AgPdAl2 (Fm-3m)
functional: AM05
lowest optical phonon at the zone centre (negative if imaginary): 108.6 cm⁻¹

orthorhombic Na$_2$UTeO$_7$ (Ama2, no. 40)
functional: r²SCAN
largest clamped film e31f: 0.19 C/m²
largest harvesting figure: 0.32 GPa

monoclinic ZnWO$_4$(110)/monoclinic Mg$_3$P$_2$O$_8$(011) stack, lattice match 2
functional: r2SCAN+rVV10 with HSE06 band edges
valence offset (film less substrate): -0.719 eV
conduction offset (film less substrate): -3.62 eV

tetragonal MgFeRh$_4$Al$_2$ (P4/mmm, no. 123)
functional: r²SCAN
colour CIELAB (L*): 78
colour CIELAB (a*): 1
colour CIELAB (b*): 0.00
colour CIELAB (C*): 1

tetragonal Li$_7$O$_2$Cl$_3$ (I4/mmm, no. 139), under an applied pressure of 1.5 GPa
functional: PBEsol
lowest optical phonon at the zone centre (negative if imaginary): 108.0 cm⁻¹
mean electronic relative permittivity: 3.186
long-wavelength refractive index (mean over directions): 1.785
birefringence (extraordinary less ordinary index): -0.004

tetragonal LaTiN$_2$ (P4/nmm, no. 129), double counting: following, bands: pbesol, kelvin: 600
functional: PBEsol+DMFT at 600 K
magnetic ions' share of the states at the poorer edge of the gap by DMFT, taken as 0 if there is no gap or a wide band sets it: 0.00 %

monoclinic Ba$_2$SiP$_2$ (P2$_1$/c, no. 14), electrons
functional: HSE06 + spin-orbit coupling
Seebeck coefficient at 300 K (doping 1e+18 per cm³): -456 μV/K
Seebeck coefficient at 300 K (doping 1e+19 per cm³): -263 μV/K
Seebeck coefficient at 300 K (doping 1e+20 per cm³): -104 μV/K
Seebeck coefficient at 300 K (doping 1e+21 per cm³): -31 μV/K

rhombohedral NbIr$_3$Si$_4$ (R3, no. 146)
functional: LDA
calculated band gap: 0.00 eV

monoclinic SrV$_3$Si$_2$ (P2/m, no. 10)
functional: r²SCAN
volume: 18.2 Å³ per atom

Co$_{86}$Zr$_{14}$ amorphous alloy
functional: r²SCAN
remark: a learned potential made the glass; some cells are partly ordered
density: 8.49 g/cm³

orthorhombic BiTaSe$_4$ (Pnna, no. 52)
functional: HSE06
calculated smallest direct gap: 0.195 eV

cubic Ho$_2$Fe$_2$O$_7$ (Fd-3m, no. 227)
functional: r2SCAN+U
remark: 4f levels left out
net moment without 4f moments: 8 μB per formula unit
magnetisation without 4f moments: 0.75 T
spin polarisation at Fermi level percent without 4f moments: 100

SrCaTe2 (R-3m), (21-34) surface, ending in SrCaTe2 over SrCaTe2
functional: r2SCAN+rVV10
surface energy: 0.64 J/m²

rhombohedral SiPF (R3m, no. 160)
functional: r2SCAN+rVV10
mean Bader charge (Si): 2.51 e
mean Bader charge (P): -1.62 e
mean Bader charge (F): -0.89 e

tetragonal Cr$_3$B$_2$ (P4/mbm, no. 127)
functional: r²SCAN
electrons per atom (filled shells, Cr 3d): 5.1
band centre from the Fermi level (filled shells, Cr 3d): -2.84 eV
electrons per atom (filled shells, B 2p): 2.5
band centre from the Fermi level (filled shells, B 2p): -4.75 eV

KNb3O8 (Cmcm), at 600 K
functional: r²SCAN
frequency below which heat is carried in 100 nm grains (50%): 91 cm-1
frequency below which heat is carried in 100 nm grains (90%): 620 cm-1